Computed values

Mn$_{2}$SnSe$_{4}$ [I$\bar{4}$2m] / HSE06 hybrid DFT (remark: doubtful: it includes the strain energy of another functional's geometry) / energy of formation: -0.7 eV/atom
Ti$_{4}$Sn$_{2}$C [I4/mmm] / r2SCAN meta-GGA / elastic constant (C11): 255 GPa / elastic constant (C12): 65.1 GPa / elastic constant (C13): 41.4 GPa / elastic constant (C33): 266 GPa / elastic constant (C44): 28.0 GPa / elastic constant (C66): 79.8 GPa
Zr$_{10}$CrSb$_{4}$As [I422] / r2SCAN meta-GGA / states at the Fermi level: 0.71 per eV per atom
W$_{2}$Pb$_{2}$S$_{5}$Se$_{3}$ [P3m1], at 2 GPa / HSE06 hybrid DFT / density of states within about 0.4 eV of the Fermi level: 0.250 states/eV per atom
RbTlPbF$_{6}$ [P312] / r2SCAN meta-GGA / field gradient Vzz (Rb): 0.94 ×10²¹ V/m² / field gradient's asymmetry (Rb): 0.00 / quadrupole coupling size (Rb): 3.05 MHz / highest NQR line (Rb): 1.52 MHz / field gradient Vzz (Tl): 9.91 ×10²¹ V/m² / field gradient's asymmetry (Tl): 0.00
Cu2Al2Te3Se [C2], Te vacancy, site 2a at 0 0.74 0 / DD-RSH-CAM (remark: further charges may be stable) / transition level above valence band (+2/0): 0.35 eV / transition level below conduction band (+2/0): 2.13 eV / transition level above valence band (0/-2): 1.66 eV / transition level below conduction band (0/-2): 0.82 eV
CaZn3Al2 [P6/mmm] / r2SCAN meta-GGA / states at the Fermi level per eV per atom of its element (Ca 3d): 0.37 / states at the Fermi level per eV per atom of its element (Zn 3d): 0.013 / states at the Fermi level per eV per atom of its element (Al 3p): 0.26
O$_{0.6}$Y$_{0.4}$ glass, N$_{i}$ defect, site average / HSE06 hybrid DFT (remark: this method failed its lab check; a learned potential made the glass) / transition level above valence band (+1/0): 1.97 eV / transition level below conduction band (+1/0): 3.18 eV / transition level above valence band (0/-1): 2.40 eV / transition level below conduction band (0/-1): 2.75 eV / transition level above valence band (-1/-2): 3.48 eV / transition level below conduction band (-1/-2): 1.67 eV
Li2CeSe2S [Cmmm, orthorhombic] / HSE06 hybrid DFT / computed least direct gap: 1.70 eV / computed band gap with spin-orbit coupling: 1.42 eV / computed least direct gap with spin-orbit coupling: 1.58 eV
(0 0 1)-oriented Ruddlesden-Popper Ba$_{2}$SnO$_{4}$ surface / r2SCAN meta-GGA / surface semilocal ionisation energy: 4.02 eV / surface semilocal electron affinity: 0.57 eV
BaSrAuSb [F$\bar{4}$3m] / r2SCAN+SOC (remark: The undoped crystal's own electrons and holes change the coefficient by 10 μV/K or more up to 10¹⁹ per cm³ at 900 K, and the second set's often at heavier doping and lower temperature too. Those values hang on the gap, and on giving electrons and holes the same relaxation time. r2SCAN usually makes a gap too narrow. HSE06 gives these bands a gap of 0.85 eV) / undoped Seebeck coefficient with scattering by density of states (600 K): -251 μV/K / undoped Seebeck coefficient with scattering by density of states (900 K): -119 μV/K
Li4FeN2 [P-1] / r2SCAN meta-GGA / elastic constant (C44): 44.8 GPa / elastic constant (C55): 27.5 GPa / elastic constant (C66): 19.7 GPa / elastic constant (C14): 3.6 GPa / elastic constant (C15): 1.9 GPa / elastic constant (C16): 0.7 GPa
ZrSn2S3Se3 [P3m1], -0.75% uniaxial strain along [11-20] / DFT-LDA / volume: 23 Å³/atom
Rb5AuBr4 [I4/mmm] / r2SCAN+rVV10 / computed least direct gap with spin-orbit coupling: 3.11 eV
Na$_{5}$CoO$_{2}$(CO$_{3}$) [P2] / HSE06 hybrid DFT / computed band gap: 2.7 eV
Ti$_{2}$PbC MAX phase / r2SCAN meta-GGA / shear modulus: 80.7 GPa / Young's modulus: 200 GPa / Poisson ratio: 0.24 / density: 8.39 g/cm³ / hydrostatic bulk modulus: 128 GPa / universal anisotropy index: 0.09; vs expt.: density 8.55 g/cm³ (theoretical density from lattice parameters)
(1 1 1)-oriented TeSe$_{2}$ surface [C2/m], outermost layer TeSe$_{2}$, subsurface TeSe$_{2}$ / r2SCAN+rVV10 / surface energy: 0.2 J/m2
CsCl-type ScPd / G0W0@r2SCAN / lifetime of electrons at 2 eV by G0W0: 3.4 fs / inelastic mean free path of electrons at 2 eV by G0W0: 1.2 nm / inelastic mean free path of electrons at 5 eV by G0W0: 0.5 nm / lifetime of holes at 2 eV by G0W0: 4.6 fs / inelastic mean free path of holes at 2 eV by G0W0: 3.3 nm
NbVCAs [P6$_{3}$mc] / r2SCAN meta-GGA / colour CIELAB (L*): 77 / colour CIELAB (a*): 2 / colour CIELAB (b*): 6 / colour CIELAB (C*): 6
Pb2P3O10 [Cm] / r2SCAN meta-GGA / spin polarisation of the current, negative for the minority spin: 0.00 % / lowest plasma frequency of any direction: 1.07 eV / highest plasma frequency of any direction: 1.88 eV / resistivity times mean free path: 44.1 10⁻¹⁶ Ω m² / resistivity times mean free path, along the best axis: 26.9 10⁻¹⁶ Ω m² / resistivity times mean free path, along the worst axis: 74.6 10⁻¹⁶ Ω m²
Hf$_{2}$Nb$_{2}$C$_{3}$ [C2/m] / Eliashberg theory (on r2SCAN's linear response, with PBEsol's spin-orbit correction) / Sommerfeld coefficient γ in r2SCAN, with any correction for spin-orbit coupling: 6.44 mJ/(mol K²) / superconducting temperature by anisotropic Eliashberg theory in r2SCAN, with any correction for spin-orbit coupling: 0.0 K / electron-phonon coupling λ: 0.30 / superconducting temperature by isotropic Eliashberg theory in r2SCAN, with any correction for spin-orbit coupling: 0.0 K / product of λ and the phonons' mean square energy in r2SCAN, with any correction for spin-orbit coupling: 610 meV² / logarithmic mean energy of the phonons that couple: 29.9 meV
(1 1 0)-oriented Cs$_{2}$HgZn$_{2}$GeTe$_{6}$ surface [C2/c] / r2SCAN meta-GGA / surface energy: 0.2 J/m2
CaAg$_{4}$MgO$_{4}$ [C2] / r2SCAN meta-GGA / energy of formation: -1.2 eV/atom
Ba2GeS4 [Pnma], electrons / r2SCAN+SOC / Seebeck coefficient at 600 K (doping 1e+18 per cm³): -594 μV/K / Seebeck coefficient at 600 K (doping 1e+19 per cm³): -396 μV/K / Seebeck coefficient at 600 K (doping 1e+20 per cm³): -209 μV/K / Seebeck coefficient at 600 K (doping 1e+21 per cm³): -68 μV/K